Simulation summary

K1 O1 Sc2 Te2 in P4/mmm, tetragonal / GGA-PBEsol / total magnetic moment 0.00 μB/formula unit
lithium copper bismuth antimonide LiCu2Bi7Sb2 in P3m1, trigonal / r²SCAN+rVV10 / total magnetic moment 0.00 μB/formula unit
C1 Mn2 Sn2 Zr2 in I4/mmm, tetragonal / GGA-PBEsol (remark: another spin order may be lower) / total magnetic moment 5.74 μB/formula unit
(H3O)Cl·H2O in Cm, monoclinic / r²SCAN+rVV10 / total magnetic moment 0.00 μB/formula unit
iron gallium oxide FeGaO3 in P6_3/mmc, hexagonal / GGA-PBEsol (remark: not the ground state) / total magnetic moment 4.99 μB/formula unit
Br2 Cd1 Cl3 in P-1, triclinic / r²SCAN+rVV10 / total magnetic moment 0.00 μB/formula unit
Ba3 Cl1 Ga1 Te4 in I4/mcm, tetragonal / r²SCAN+rVV10 / total magnetic moment 0.00 μB/formula unit
barium gadolinium sulfide BaGd2S4 in Pnma, orthorhombic / PBE+U (remark: other calculations of this phase find no net moment) / total magnetic moment 14.0 μB/formula unit
Cd4 S1 Se3 in I-42m, tetragonal / r²SCAN / total magnetic moment 0.00 μB/formula unit
ScRu2NbTe2 in P-4m2 / r²SCAN / total magnetic moment 0.00 μB/formula unit
Ir5Ta9O30 in C2 / r²SCANh / total magnetic moment 0.00 μB/formula unit
intermetallic Co3PtNi3 in R3m, rhombohedral / GGA-PBE (remark: another spin order may be lower) / total magnetic moment 7.15 μB/formula unit
B28 O29 S14 Si4 in P1, triclinic / r²SCAN+rVV10 / total magnetic moment 0.00 μB/formula unit
intermetallic Co8Ir15Zn9 in P-6m2, hexagonal / r²SCAN (remark: the magnetic order is undecided) / total magnetic moment 20.62 μB/formula unit
Cd3Fe2As3P7 in R3m / GGA-PBE (remark: another spin order may be lower) / total magnetic moment 5.9 μB/formula unit
rubidium samarium oxide RbSmO2 in R-3m, rhombohedral / vdW-DF2 (remark: other calculations of this phase find no net moment) / total magnetic moment 5.0 μB/formula unit